DFT results

Within r2SCAN+rVV10, Ca2LaInTe4 (space group P2/m) (at 300 K) is found to have a median phonon mean free path for heat conduction of 23 nm, a median phonon group velocity (heat-carrying modes) of 1.5 km s⁻¹ and a median lifetime of heat-carrying phonons of 12 ps.